First-principles data

Compound; Symmetry; Method; Result
Y2Ni4IrAs3; P-4m2; r²SCAN; "interband ε2 (0.5 eV) 77; interband ε2 (0.75 eV) 54; interband ε2 (1 eV) 31; interband ε2 (1.25 eV) 21; interband ε2 (1.5 eV) 22; interband ε2 (2 eV) 16"
RhIrZnIn; F-43m; r²SCAN; "interband ε2 (3 eV) 11; interband ε2 (5 eV) 4.2"
La2Au3Ga; Imm2; r²SCAN; "interband ε2 (3 eV) 7.7; interband ε2 (5 eV) 9.4"
Ti5B6; Cmmm; r²SCAN; "interband ε2 (3 eV) 16; interband ε2 (5 eV) 8.6"